With DFT (r2SCAN), we obtain for PdRhGe (Pnma) an interband ε2 (0.5 eV) of 40, an interband ε2 (0.75 eV) of 48, an interband ε2 (1 eV) of 38, an interband ε2 (1.25 eV) of 27, an interband ε2 (1.5 eV) of 23 and an interband ε2 (2 eV) of 21.
With r2SCAN+rVV10, we obtain for La4P3 (R-3m) an interband ε2 (0.5 eV) of 43, an interband ε2 (0.75 eV) of 23, an interband ε2 (1 eV) of 13, an interband ε2 (1.25 eV) of 9.6, an interband ε2 (1.5 eV) of 5.8 and an interband ε2 (2 eV) of 5.1.
With DFT (r2SCAN), we obtain for Ir7Nb5 (Pmm2) an interband ε2 (0.5 eV) of 109, an interband ε2 (0.75 eV) of 78, an interband ε2 (1 eV) of 52, an interband ε2 (1.25 eV) of 38, an interband ε2 (1.5 eV) of 33 and an interband ε2 (2 eV) of 29.
Calculations on Ga2Co3Ge (Cmmm) with DFT (r2SCAN) yield an interband ε2 (0.5 eV) of 18, an interband ε2 (1 eV) of 6.0 and an interband ε2 (2 eV) of 15.
Calculations on Sc4Pd2AgZn (R-3m) with DFT (r2SCAN) yield an interband ε2 (3 eV) of 7.7 and an interband ε2 (5 eV) of 9.1.
With DFT (r2SCAN), we obtain for ZnPt3Ba2Si4 (P-4m2) an interband ε2 (0.5 eV) of 65, an interband ε2 (0.75 eV) of 36, an interband ε2 (1 eV) of 24, an interband ε2 (1.25 eV) of 22, an interband ε2 (1.5 eV) of 20 and an interband ε2 (2 eV) of 15.
With DFT (r2SCAN), we obtain for Sc3Zr3NiTe2 (P-62m) an interband ε2 (3 eV) of 13 and an interband ε2 (5 eV) of 10.
Calculations on MgNbZn6 (P4/mmm) with DFT (r2SCAN) yield an interband ε2 (3 eV) of 24 and an interband ε2 (5 eV) of 6.3.
With DFT (r2SCAN), we obtain for Mo3CrB4 (Amm2) an interband ε2 (0.5 eV) of 102, an interband ε2 (0.75 eV) of 71, an interband ε2 (1 eV) of 42, an interband ε2 (1.25 eV) of 36, an interband ε2 (1.5 eV) of 34 and an interband ε2 (2 eV) of 23.
With r2SCAN+rVV10, we obtain for CuLaCa (I4mm) an interband ε2 (0.5 eV) of 43, an interband ε2 (0.75 eV) of 47, an interband ε2 (1 eV) of 33, an interband ε2 (1.25 eV) of 34, an interband ε2 (1.5 eV) of 21 and an interband ε2 (2 eV) of 13.
Calculations on La2Ga5Al3 (Ibam) with DFT (r2SCAN) yield an interband ε2 (3 eV) of 19 and an interband ε2 (5 eV) of 6.3.
With r2SCAN+rVV10, we obtain for RuBaSi (Cmcm) an interband ε2 (3 eV) of 6.3 and an interband ε2 (5 eV) of 4.7.
With DFT (r2SCAN), we obtain for Nb5TiC6 (C2/m) an interband ε2 (3 eV) of 9.8 and an interband ε2 (5 eV) of 12.
With DFT (r2SCAN), we obtain for Ca4Ag5Zn2 (P2/m) an interband ε2 (3 eV) of 3.9 and an interband ε2 (5 eV) of 3.1.
With DFT (r2SCAN), we obtain for Zn4Au8Y (I4/mmm) an interband ε2 (3 eV) of 6.1 and an interband ε2 (5 eV) of 5.5.
With DFT (r2SCAN), we obtain for SnRh2Ca8 (C2/m) an interband ε2 (3 eV) of 8.8 and an interband ε2 (5 eV) of 4.0.
With DFT (r2SCAN), we obtain for YZr3Ru4 (R-3m) an interband ε2 (3 eV) of 18 and an interband ε2 (5 eV) of 12.
With DFT (r2SCAN), we obtain for AlAuZr6 (P4/mmm) an interband ε2 (3 eV) of 14 and an interband ε2 (5 eV) of 6.4.
With DFT (r2SCAN), we obtain for Ir3NiZr2Si4 (P-4m2) an interband ε2 (3 eV) of 13 and an interband ε2 (5 eV) of 9.2.
With DFT (r2SCAN), we obtain for AgRh2Ca5 (I4/mcm) an interband ε2 (3 eV) of 7.7 and an interband ε2 (5 eV) of 2.4.
With DFT (r2SCAN), we obtain for YInGa2 (P4/mmm) an interband ε2 (3 eV) of 13 and an interband ε2 (5 eV) of 6.9.
Calculations on Rh4ZnAl3 (I4/mmm) with DFT (r2SCAN) yield an interband ε2 (3 eV) of 13 and an interband ε2 (5 eV) of 4.3.
Calculations on Rh4La2SrAs4 (Pmmm) with DFT (r2SCAN) yield an interband ε2 (0.5 eV) of 42, an interband ε2 (0.75 eV) of 26, an interband ε2 (1 eV) of 19, an interband ε2 (1.25 eV) of 23, an interband ε2 (1.5 eV) of 22 and an interband ε2 (2 eV) of 16.
Calculations on Pt2MgB (P6222) with DFT (r2SCAN) yield an interband ε2 (0.5 eV) of 79, an interband ε2 (0.75 eV) of 34, an interband ε2 (1 eV) of 17, an interband ε2 (1.25 eV) of 20, an interband ε2 (1.5 eV) of 21 and an interband ε2 (2 eV) of 13.
Calculations on Ga12NiDy4 (Im-3m) with DFT (r2SCAN) yield an interband ε2 (0.5 eV) of 127, an interband ε2 (0.75 eV) of 69, an interband ε2 (1 eV) of 58, an interband ε2 (1.25 eV) of 51, an interband ε2 (1.5 eV) of 36 and an interband ε2 (2 eV) of 32.
With DFT (r2SCAN), we obtain for Rh6LaSi4 (P-6m2) an interband ε2 (3 eV) of 15 and an interband ε2 (5 eV) of 8.4.
Calculations on Sn3ZnRu2Mg3 (P-62m) with DFT (r2SCAN) yield an interband ε2 (3 eV) of 18 and an interband ε2 (5 eV) of 10.
Calculations on Ga3Ge (P4/mmm) with DFT (r2SCAN) yield an interband ε2 (3 eV) of 6.3 and an interband ε2 (5 eV) of 1.3.
With DFT (r2SCAN), we obtain for Al2Cu3Pt4 (P-3m1) an interband ε2 (3 eV) of 8.6 and an interband ε2 (5 eV) of 6.4.
Calculations on Ni8Si2As (Immm) with DFT (r2SCAN) yield an interband ε2 (0.5 eV) of 88, an interband ε2 (0.75 eV) of 66, an interband ε2 (1 eV) of 42, an interband ε2 (1.25 eV) of 38, an interband ε2 (1.5 eV) of 29 and an interband ε2 (2 eV) of 16.
Calculations on AlNb6Sb (Pm-3) with DFT (r2SCAN) yield an interband ε2 (3 eV) of 22 and an interband ε2 (5 eV) of 11.
With DFT (r2SCAN), we obtain for Ga5Ir2Sc5 (Immm) an interband ε2 (3 eV) of 14 and an interband ε2 (5 eV) of 10.